Calculated properties

| crystal | space group | method | result |
|---|---|---|---|
| MnCo2 | Cmcm | r2SCAN | conventional cell volume (12 atoms) 140.5 Å³; volume per atom 11.71 Å³ |
| Sc5Ni4Si6 | Immm | PBE | conventional cell volume 462.0 Å³; number of formula units Z 2 |
| vacancy-ordered double perovskite Cs₂SnBr₆ | - | PET-OMat-S (machine-learned potential) | conventional cell volume (36 atoms) 1434 Å³ |
| Co₃Ni₂Pd₂Cu₅ | #129 | r2SCAN | conventional cell volume 281.5 Å³; number of formula units Z 2 |
| HgZnS2 | Cm | Stillinger-Weber (force field) | conventional cell volume (24 atoms) 537.6 Å³ |
| Al₁₃C₂ | #166 | PET-MAD-S 1.6 (machine-learned potential) | conventional cell volume (hexagonal axes) 935.6 Å³; number of atoms in the cell 45 |
| AcSn₄ | #65 | r2SCAN | conventional cell volume 588.8 Å³; number of formula units Z 4 |
| Bi4Ge3Se6S6 | R3c | r2SCAN | conventional cell volume (hexagonal axes, Z = 6) 2951 Å³; volume per atom 25.89 Å³ |
| Rb₂PtC₂ | #164 | PET-OMat-S (machine-learned potential) | conventional cell volume (Z = 1) 135.6 Å³ |
| MgHgZnS₃ | #156 | PBEsol | conventional cell volume (Z = 1) 107.7 Å³ |
| tetragonal HfH₂ | - | r2SCAN | conventional cell volume 51.72 Å³; number of atoms in the cell 6 |
| Cs₂LiSbBr₆ | #225 | HSE06 | conventional cell volume 1388 Å³; number of formula units Z 4 |
| Pt2Ge | I4/mmm | r2SCAN | conventional cell volume 99.72 Å³; number of atoms in the cell 6; volume per atom 16.62 Å³ |
| ordered Sr₀.₇₅Ca₀.₂₅O | #221 | TPSS | conventional cell volume 132.9 Å³; number of atoms in the cell 8 |
| Nb₈RuIr₃Co₁₂ | #166 | r2SCAN | conventional cell volume (hexagonal axes) 955.3 Å³; number of formula units Z 3; volume per atom 13.27 Å³ |
| ordered Ge₁.₅Sn₁.₅N₄ | #166 | PBEsol | conventional cell volume (hexagonal axes, 42 atoms) 485.7 Å³ |